Simulation summary

ZrPdZnAl (space group F-43m); r²SCAN; real part ε_1 of the complex permittivity for 633 nm light -1.1; ε_2 at 633 nm 15
La2Pd6GaSi (space group Pmmn); r²SCAN; real part ε_1 of the complex permittivity for 633 nm light -4.5; ε_2 at 633 nm 18
YHfN2 (space group R-3m); r²SCAN; real part ε_1 of the complex permittivity for 633 nm light -5.3; ε_2 at 633 nm 1.1
Ta6NiRh5 (space group Immm); r²SCAN; real part ε_1 of the complex permittivity for 633 nm light 1.9; ε_2 at 633 nm 27
CrFe7 (space group I4/mmm); r²SCAN; real part ε_1 of the complex permittivity for 633 nm light -3.5; ε_2 at 633 nm 29
YMnCo4 (space group F-43m); r²SCAN; real part ε_1 of the complex permittivity for 633 nm light -6.1; ε_2 at 633 nm 25
Ag2As3Se6 (space group C2/m); r²SCAN; real part ε_1 of the complex permittivity for 633 nm light 23; ε_2 at 633 nm 18
YRh2 (space group P6_3/mmc); r²SCAN; real part ε_1 of the complex permittivity for 633 nm light -2.7; ε_2 at 633 nm 30
Pd5InTe (space group P4/mmm); r²SCAN; real part ε_1 of the complex permittivity for 633 nm light -12; ε_2 at 633 nm 22
La3Pd3In2Sn (space group Amm2); r²SCAN; real part ε_1 of the complex permittivity for 633 nm light 1.7; ε_2 at 633 nm 19
C15 CsBi2; r²SCAN+rVV10; real part ε_1 of the complex permittivity for 633 nm light -11; ε_2 at 633 nm 2.9
DyIr2Si2 (space group I4/mmm); r²SCAN; real part ε_1 of the complex permittivity for 633 nm light 3.0; ε_2 at 633 nm 15
Pt8Cu2Au (space group C2/m); r²SCAN; real part ε_1 of the complex permittivity for 633 nm light -21; ε_2 at 633 nm 25
Ca2Ni2Rh (space group Immm); r²SCAN; real part ε_1 of the complex permittivity for 633 nm light 1.3; ε_2 at 633 nm 20
Yb2FeS4 (space group Fd-3m); r²SCAN; real part ε_1 of the complex permittivity for 633 nm light 7.8; ε_2 at 633 nm 3.7
ScTaFe4 (space group F-43m); r²SCAN; real part ε_1 of the complex permittivity for 633 nm light -1.1; ε_2 at 633 nm 33
SrAgGa4 (space group Cmcm); r²SCAN; real part ε_1 of the complex permittivity for 633 nm light -19; ε_2 at 633 nm 26
Hf3Zr3AlBi2 (space group P-62m); r²SCAN; real part ε_1 of the complex permittivity for 633 nm light 4.6; ε_2 at 633 nm 25
Ca2AgAu3Al4 (space group P-4m2); r²SCAN; real part ε_1 of the complex permittivity for 633 nm light -12; ε_2 at 633 nm 12
Sr4Pd3Sn (space group Pmm2); r²SCAN; real part ε_1 of the complex permittivity for 633 nm light 1.2; ε_2 at 633 nm 11
CoNi5 (space group P4/mmm); r²SCAN; real part ε_1 of the complex permittivity for 633 nm light -13; ε_2 at 633 nm 24
Sc2VCo3 (space group R-3m); r²SCAN; real part ε_1 of the complex permittivity for 633 nm light 3.2; ε_2 at 633 nm 26
Pd4Se (space group P-42_1c); r²SCAN; real part ε_1 of the complex permittivity for 633 nm light -1.6; ε_2 at 633 nm 17
Ca2Sn (space group P63/mmc); r²SCAN; real part ε_1 of the complex permittivity for 633 nm light 17; ε_2 at 633 nm 26
ZrVP (space group Pnma); r²SCAN; real part ε_1 of the complex permittivity for 633 nm light 2.1; ε_2 at 633 nm 22
MoRh2Ir (space group Amm2); r²SCAN; real part ε_1 of the complex permittivity for 633 nm light 9.7; ε_2 at 633 nm 53
Ba2BiGaO6 (space group Fm-3m); r²SCAN; real part ε_1 of the complex permittivity for 633 nm light 4.7; ε_2 at 633 nm 1.7
Hf2Fe3Ir (space group P6_3/mmc); r²SCAN; real part ε_1 of the complex permittivity for 633 nm light -1.6; ε_2 at 633 nm 29
CoRuAl2 (space group P4/mmm); r²SCAN; real part ε_1 of the complex permittivity for 633 nm light -2.1; ε_2 at 633 nm 12
MoMnCo2 (space group Fm-3m); r²SCAN; real part ε_1 of the complex permittivity for 633 nm light 18; ε_2 at 633 nm 45
BaPdIn2 (space group Cmcm); r²SCAN; real part ε_1 of the complex permittivity for 633 nm light -2.9; ε_2 at 633 nm 13
Ni5In3Sn2 (space group Cmcm); r²SCAN; real part ε_1 of the complex permittivity for 633 nm light 1.6; ε_2 at 633 nm 15